r2SCAN predicts that Rb₂Li₂ThO₄ [No. 12] has a mean distance from the Li site to its 4 nearest neighbours of 2.067 Å.